First-principles data

crystal  symmetry  theory  result
MgZn₅Se₃Te₃  P3m1  PBEsol  volume of the unit cell (12 atoms) 310.3 Å³
TaO₂H  P4/mmm  PBE  unit cell volume 57.60 Å³; number of atoms in the cell 4